r²SCAN predicts that Ag4Zn2Sn (I4/mmm) has a unit cell volume (Z = 2) of 253.5 Å³ and a volume per atom of 18.11 Å³.
PBEsol predicts that PtNi7 (Cmmm) has a unit cell volume of 176.6 Å³ and a number of formula units Z of 2.
r²SCAN predicts that Hf3RuRh2 (P-3m1) has a unit cell volume (Z = 1) of 102.5 Å³ and a volume per atom of 17.09 Å³.
HSEsol gives B1 calcium polonide a unit cell volume of 271.8 Å³ and a number of atoms in the cell of 8.
PET-OMAD-S (machine-learned potential) predicts that ScTi2Ga4 (I4/mmm) has a unit cell volume (14 atoms) of 229.2 Å³.
PBEsol gives SnF2 (Fm-3m) a unit cell volume (12 atoms) of 195.0 Å³ and a volume per atom of 16.25 Å³.
r²SCAN gives WRuOs6 (P-6m2) a unit cell volume (Z = 1) of 113.4 Å³.
HISS gives NiRhCu8 (P2/m) a unit cell volume of 119.2 Å³ and a number of atoms in the cell of 10.
HSE06 predicts that Sr2AgAuCu2Si4 (C222) has a unit cell volume of 376.7 Å³ and a number of atoms in the cell of 20.
optB88-vdW gives BaSrHf2O6 (P4/mmm) a unit cell volume (10 atoms) of 144.4 Å³.
r2SCAN+rVV10 predicts that Pb3Te2S (Immm) has a unit cell volume (Z = 2) of 377.5 Å³ and a volume per atom of 31.46 Å³.
HSE06 predicts that monoclinic lithium metazirconate has a unit cell volume (Z = 4) of 242.4 Å³.
HSE06 predicts that Sr5LaMg2Ag4 (I4/mmm) has a unit cell volume (Z = 2) of 776.0 Å³.
r²SCAN gives Cu3SbTe4 (I-42m) a unit cell volume (16 atoms) of 446.2 Å³.
r²SCAN predicts that Ti5Cr7 (P-3m1) has a unit cell volume (Z = 1) of 165.6 Å³ and a volume per atom of 13.80 Å³.
PBEsol gives LiSbTe2 (P-421m) a unit cell volume (Z = 2) of 230.7 Å³ and a volume per atom of 28.83 Å³.